[MACE-MPA-0 (machine-learned potential)] ZrCuInBi (space group P4/nmm): unit cell volume = 172.5 Å³, number of atoms in the cell = 8